Computed values

At the r2SCAN level, hexagonal VSn2 (No. 180) shows a unit cell volume (Z = 3) of 177.5 Å³ and a volume per atom of 19.72 Å³.